Fdd2 TiP<sub>2</sub>S<sub>6</sub> (110) covered by Pm-3m SmRh (100) by r²SCAN+rVV10 (remark: this method failed a lab check: work of separation) -> interface separation energy 2.88 J m-2
SrAu<sub>2</sub>Ge<sub>2</sub>(001) surface (I4/mmm), top layer a half layer of Au, then Ge by DFT-r2SCAN -> surface energy per unit area 0.89 J m-2
LaSn<sub>2</sub>Ge<sub>2</sub> (P-3m1), at the lattice parameters of LaGa<sub>2</sub>Ge<sub>2</sub> by DFT (LDA) -> electronic density of states near the Fermi level (within about 0.2 eV) 0.606 states/eV per atom
dipotassium monoxide (Pnma) by DFT-PBEsol -> theoretical bandgap 2.29 eV
Sr<sub>2</sub>In<sub>3</sub> (Fdd2) by DFT-r2SCAN -> g(E<sub>F</sub>) 0.44 per eV per atom
B1 titanium(IV) carbide, +0.5% [110] uniaxial strain by PET-OMat-S (machine-learned potential) -> ΔE vs. the undeformed cell 0.295 meV atom⁻¹, uniaxial stress σ (positive in tension) 1.863 GPa
sodium monouranate (Cmmm) by r²SCAN shifted to the HSE06 gap -> E<sub>onset</sub> (direct absorption, α = 1/μm) 4.70 eV, theoretical absorption onset relative to the band gap 0.69 eV, E<sub>onset</sub> (direct absorption, α = 10/μm) 4.90 eV, absorption coefficient at 589 nm from direct transitions 0.00 per μm, ideal solar cell efficiency η (thickness L = 0.5 μm, direct absorption) 0.0 %
VWC (P3m1) by DFT-r2SCAN -> net magnetization 0.00 μB per atom
I4<sub>1</sub>/amd Mo<sub>2</sub>N (101)/C2/m GaTe (20-1) Schottky contact by r²SCAN+rVV10 with HSE06 band edges (remark: this method failed a lab check: a barrier's change between two metals on one substrate) -> barrier height Φ<sub>Bn</sub> 1.04 eV, barrier height Φ<sub>Bp</sub> 0.613 eV
MgNpO<sub>4</sub> (Cmmm) by r²SCAN shifted to the HSE06 gap -> long-wavelength refractive index 2.12, electronic part of the relative permittivity (ε<sub>el</sub>) 4.48, optical constant n at 589 nm 2.18, long-wavelength Δn 0.336, birefringence (λ = 589 nm) 0.385, Abbe's number 23
BiAlTeO6 (P312), at 600 K by DFT-r2SCAN -> lattice thermal conductivity κ<sub>L</sub> in the a direction 3.8 W/m·K, b-axis lattice thermal conductivity 3.8 W/m·K, lattice thermal conductivity along [001] 2.8 W/m·K
Sc<sub>3</sub>Hf<sub>3</sub>FeTe<sub>2</sub> (Amm2) by DFT-r2SCAN -> mean atoms-in-molecules (AIM) charge on Sc 1.34 e, mean atoms-in-molecules (AIM) charge on Hf 0.59 e, mean atoms-in-molecules (AIM) charge on Fe -2.32 e, mean atoms-in-molecules (AIM) charge on Te -1.73 e